First-principles data

Crystal, Symmetry, System, Functional, Remark, Result
Be5Cd3S4Se4, P3m1, -, DFT-LDA, -, "calculated direct gap E_g,dir 0.626 eV"
Cs3La2BiSe6, C2/m, -, r²SCAN with spin–orbit coupling, -, valence-band spin-splitting energy 0.00 meV; valence-band spin-splitting coefficient α 0.00 eV Å; spin splitting Δ_CB 0.00 meV; spin-splitting parameter α of the conduction band 0.00 eV Å
Tutton salt Tl2Mn(SeO4)2·6H2O, -, -, r²SCAN+U, -, stiffness coefficient c44 7.9 GPa; stiffness coefficient c55 10.6 GPa; stiffness coefficient c66 5.3 GPa; stiffness coefficient c15 -6.6 GPa; stiffness coefficient c25 -0.7 GPa; stiffness coefficient c35 -2.5 GPa
Al5Sb3Te3, Pmm2, -, r²SCAN+rVV10, -, volume per atom 30.6 Å³ per atom
CdS2O3·2H2O, P21/c, -, r²SCAN+rVV10, -, ΔE_f -1.13 eV atom⁻¹
AuErIn, P-62m, -, r²SCAN, -, shear modulus 42.2 GPa; E-modulus 111 GPa; negative ratio of transverse to axial strain 0.31; density 12 g/cm3; bulk modulus B 95.6 GPa; universal anisotropy index A^U 2.3
LiPS4Zn, I-4, -, r²SCAN, -, square root of the per-axis mean-square displacement (MSD) of Li at 298 K 0.152 Å; square root of the per-axis mean-square displacement (MSD) of Zn at 298 K 0.120 Å; square root of the per-axis mean-square displacement (MSD) of P at 298 K 0.099 Å; square root of the per-axis mean-square displacement (MSD) of S at 298 K 0.120 Å
CaAl2Si2-type As2BaMg2, P-3m1, magnesium vacancy, r²SCAN+rVV10 with HSE06 band edges, -, (2-/-) CTL above the VBM 0.68 eV; (2-/-) CTL below the CBM 0.99 eV
CCrN4Ti4, R3m, "lead at the titanium position (site 2 of 4), 1/16 substitution", GGA-PBEsol, -, electronic DOS in a window of about ±0.4 eV centered on the Fermi energy 0.411 states/eV per atom; electron spin polarization in an energy window around E_F 2.96 %; net spin magnetization integrated over the cell 8.317 μB; largest local spin magnetic moment μ_spin 1.991 μB
InLiO2, R-3m, -, RPA@r²SCAN, doubtful: it includes the strain energy of another functional's geometry, ΔE_f -1.87 eV atom⁻¹
Y2Fe4Si3Ge, Amm2, -2.4% biaxial strain in the (001) plane, PET-OMat-S (machine-learned potential), without LO-TO splitting, highest Γ-point phonon frequency 418 cm^-1
Li3Mg2NpO6, C2/m, -, HSE, -, calculated band gap 3.17 eV